Crystal & Symmetry & Theory & Result \\
\hline
Th3SnC & Cmcm, #63 & r²SCAN & conventional cell volume (Z = 4) 525.2 Å³; volume per atom 26.26 Å³ \\
InSn2S4 & R-3m, #166 & r²SCAN & conventional cell volume (hexagonal axes) 501.7 Å³; number of atoms in the cell 21 \\
SnGeBiSb3Te8 & Pm & GGA-PBE & unit-cell volume 445.9 Å³; number of formula units Z 1; volume per atom 31.85 Å³ \\
SrBaCu2As2 & P-3m1 & r2SCAN+SOC & volume of the unit cell (6 atoms) 142.0 Å³ \\
reidite (zirconium silicate) & - & rigid-ion Morse (force field) & volume of the conventional unit cell 238.5 Å³; number of formula units Z 4 \\
CrB-type YGe & Cmcm & r²SCAN & volume of the conventional unit cell 181.9 Å³; number of atoms in the cell 8 \\
antifluorite magnesium germanide & Fm-3m, #225 & PET-OMat (a learned potential that was trained on PBE), at its own relaxed structure and not DFT's & unit-cell volume 263.3 Å³; number of formula units Z 4 \\
delta-TiCu & - & GGA-PBEsol & unit-cell volume (2 atoms) 27.29 Å³; volume per atom 13.64 Å³ \\